Computed values

At the DFT-PBEsol level, CaLaFeTiO$_{6}$ [F-43m] (remark: doubtful) shows a cell volume (Z = 4) of 436.2 Å³. According to r2SCAN+rVV10, Ge$_{3}$Te$_{4}$ [R-3m] has a cell volume (hexagonal axes, Z = 3) of 572.2 Å³ and a volume per atom of 27.25 Å³. At the DFT-PBEsol level, tetragonal Ag1 N1 Ti2 Zr1 [P4/mmm] shows a cell volume (5 atoms) of 74.97 Å³. According to r2SCAN+U, GaV$_{2}$O$_{4}$ [I4$_{1}$/amd] has a cell volume of 294.0 Å³, a number of formula units Z of 4 and a volume per atom of 10.50 Å³. According to rigid-ion Morse (force field), ordered Sn$_{0.5}$Ge$_{0.25}$Si$_{0.25}$O$_{2}$ [I-4] has a cell volume (24 atoms) of 251.8 Å³ and a volume per atom of 10.49 Å³. According to DFT-r2SCAN, IrRhAl6 [P-6m2] has a cell volume (Z = 1) of 114.0 Å³. According to rVV10, LaYLuF$_{3}$Br$_{6}$ [Cm] has a cell volume of 697.0 Å³, a number of atoms in the cell of 24 and a volume per atom of 29.04 Å³. According to SevenNet-0 (machine-learned potential), BaCdCu$_{4}$O$_{6}$ [Pmm2] has a cell volume (Z = 1) of 167.9 Å³. At the PET-MAD-S 1.6 (machine-learned potential) level, B2 TaW shows a cell volume of 33.71 Å³, a number of atoms in the cell of 2 and a volume per atom of 16.85 Å³. At the DFT-r2SCAN level, TiWP$_{2}$ [P-6m2] shows a cell volume (Z = 1) of 59.20 Å³. At the DFT-PBEsol level, Al2Te3 [I41md] shows a cell volume (20 atoms) of 688.8 Å³. According to DFT-r2SCAN, TiWCu [P4/nmm] has a cell volume of 87.46 Å³ and a number of atoms in the cell of 6. At the r2SCANh level, KNbS5 [P21/c] shows a cell volume of 1340 Å³, a number of atoms in the cell of 56 and a volume per atom of 23.92 Å³. According to DFT (LDA), KZnSb [P-6m2] has a cell volume (Z = 1) of 87.88 Å³. According to DFT-r2SCAN, WMnPt$_{6}$ [P4/mmm] has a cell volume (Z = 1) of 121.4 Å³ and a volume per atom of 15.18 Å³. According to DFT-PBEsol, AlGaNAs [Pmm2] has a cell volume (4 atoms) of 64.12 Å³. According to r2SCAN+rVV10, CoGaSn$_{2}$Sb$_{3}$ [Pmmm] has a cell volume (7 atoms) of 164.6 Å³. According to DFT-PBEsol, In$_{3}$AlN$_{3}$Sb [Pm] has a cell volume of 153.1 Å³ and a number of atoms in the cell of 8. According to r2SCAN+rVV10, AuSiNS [Pccn] has a cell volume of 538.9 Å³, a number of formula units Z of 8 and a volume per atom of 16.84 Å³. According to DFT-r2SCAN, Ta$_{3}$Ru$_{5}$B$_{2}$ [P4/mbm] has a cell volume of 264.2 Å³, a number of atoms in the cell of 20 and a volume per atom of 13.21 Å³. According to r2SCAN+D3(BJ)-ATM, Y2BiPS2 [P-4m2] has a cell volume of 131.8 Å³ and a number of formula units Z of 1. At the DFT-PBE level, ordered Hf$_{0.6}$Zr$_{0.4}$N [R-3m] shows a cell volume (hexagonal axes, 30 atoms) of 355.6 Å³ and a volume per atom of 11.85 Å³. According to DFT-r2SCAN, PtAg$_{7}$ [Fm-3m] has a cell volume (Z = 4) of 540.5 Å³. At the DFT-r2SCAN level, Y$_{2}$Hf$_{2}$O$_{5}$Se$_{2}$ [I4/mmm] shows a cell volume of 378.8 Å³ and a number of formula units Z of 2. According to r2SCAN+U, CsKCoO$_{3}$ [P2$_{1}$/m] has a cell volume (12 atoms) of 240.4 Å³ and a volume per atom of 20.03 Å³. According to DFT-HSE06, CsCNSe [Pnma] has a cell volume (Z = 4) of 472.3 Å³. According to DFT-r2SCAN, Mg$_{3}$WO$_{6}$ [P2$_{1}$/c] has a cell volume of 204.0 Å³ and a number of formula units Z of 2. At the DFT-PBEsol level, Ca$_{2}$SnSiP$_{4}$ [I-4] shows a cell volume of 371.1 Å³ and a number of formula units Z of 2. At the DFT-r2SCAN level, Ra$_{2}$Nb$_{4}$O$_{7}$ [I4/mmm] shows a cell volume of 389.5 Å³ and a number of atoms in the cell of 26. According to DFT-r2SCAN, TbScS$_{3}$ [Pnma] has a cell volume of 427.0 Å³, a number of formula units Z of 4 and a volume per atom of 21.35 Å³. At the DFT-r2SCAN level, Pb$_{2}$Zn$_{5}$S$_{5}$Te$_{2}$ [R3m] shows a cell volume (hexagonal axes, 42 atoms) of 1088 Å³ and a volume per atom of 25.91 Å³. At the DFT-r2SCAN level, Zr(SeO$_{3}$)$_{2}$ [P2$_{1}$] shows a cell volume of 289.4 Å³ and a number of formula units Z of 2.